Computed values

1. tetragonal TiNbCoAl5 (#123): SevenNet-l3i5 (machine-learned potential) unit cell volume (8 atoms) 122.2 Å³, volume per atom 15.27 Å³
2. tetragonal Na2MgSn5 (#122): DFT (r2SCAN) unit cell volume (32 atoms) 967.7 Å³
3. orthorhombic ScVGaAs (#31): PET-MAD-S 1.6 (machine-learned potential) unit cell volume 131.3 Å³, number of atoms in the cell 8, volume per atom 16.41 Å³
4. CsNa2LaI6 (R3): DFT-PBEsol unit cell volume (hexagonal axes) 1313 Å³, number of atoms in the cell 30
5. CsK2AuO2 (Pnma): DFT (r2SCAN) unit cell volume (Z = 4) 571.4 Å³
6. tetragonal CeB5C (#99): DFT-PBE unit cell volume 66.74 Å³, number of atoms in the cell 7
7. BiF3 (P63/mmc): PET-MAD-S 1.6+D3(BJ) (machine-learned potential) unit cell volume 102.2 Å³, number of formula units Z 2, volume per atom 12.78 Å³
8. triclinic LaCu3O2(CO3) (#2): r2SCAN+rVV10 unit cell volume (20 atoms) 248.0 Å³, volume per atom 12.40 Å³